Simulation summary

compound, functional, remark, result
amorphous La₀.₅₁Nb₀.₄₉O₁.₉₉, r2SCAN+rVV10, a learned potential made the glass; this method failed its lab check; its conductivities tend to be low, Allen-Feldman thermal conductivity at 100 K 0.393 W/mK; Allen-Feldman thermal conductivity at 150 K 0.518 W/mK; Allen-Feldman thermal conductivity at 200 K 0.606 W/mK; Allen-Feldman thermal conductivity at 250 K 0.669 W/mK; Allen-Feldman thermal conductivity at 400 K 0.771 W/mK; Allen-Feldman thermal conductivity at 500 K 0.803 W/mK
amorphous zinc tin oxide (Sn/(Zn+Sn) = 0.48), r2SCAN+rVV10, a learned potential made the glass; this method failed its lab check; its conductivities tend to be low, Allen-Feldman thermal conductivity at 600 K 0.927 W/mK
amorphous HfTiOx (Hf:Ti = 62:38), r2SCAN+rVV10, a learned potential made the glass; this method failed its lab check; its conductivities tend to be low, Allen-Feldman thermal conductivity at 600 K 1.03 W/mK
amorphous aluminum silicon hafnium oxynitride (Al₀.₄₉Si₀.₃₂Hf₀.₁₉O₁.₂₇₆N₀.₃₁₉), r2SCAN+rVV10, a learned potential made the glass; this method failed its lab check; its conductivities tend to be low, Allen-Feldman thermal conductivity at 100 K 0.397 W/mK; Allen-Feldman thermal conductivity at 150 K 0.605 W/mK; Allen-Feldman thermal conductivity at 200 K 0.765 W/mK; Allen-Feldman thermal conductivity at 250 K 0.884 W/mK; Allen-Feldman thermal conductivity at 400 K 1.09 W/mK; Allen-Feldman thermal conductivity at 500 K 1.16 W/mK